In0.244Ga0.756As (F-43m), random alloy
functional: r²SCAN+rVV10
formation energy from the elements: -0.41 eV/atom

CaMg6O8V (P4/mmm, No. 123), at T = 600 K
functional: r²SCAN+U
cubic anharmonic force as a percentage of the harmonic force at classical thermal displacements: 19
Γ_4ph as a percentage of Γ_total for heat-carrying phonons: 14

LaTiTaO6 (P312)
functional: r²SCANh, of the electrons alone, at long wavelengths
double refraction: 0.192
optical refractive index: 2.074

Cr2TiNb16VO14 (P4/mmm)
functional: DFT-PBEsol
formation energy from the elements: -1.73 eV/atom

Ba7Bi4O (C2/m)
functional: r²SCAN+rVV10
elastic stiffness constant C46: -1.4 GPa

AgC2N3(10-10) surface (P3_121, No. 152), top layer N, then C, half a layer of C2N2, N, Ag and N, from the bulk band edges
functional: DFT-HSE06
surface ionization energy: 7.35 eV

Ni6Pr3Si2 (Im-3m, No. 229)
functional: DFT-r2SCAN
CIELAB lightness: 82
redness (a*): 7
b*: 10
CIE 1976 a,b chroma: 12

amorphous Zr45Hf34Y21 oxynitride with 8% N
functional: DFT-r2SCAN
remark: a learned potential made the glass
static relative permittivity εr: 24.2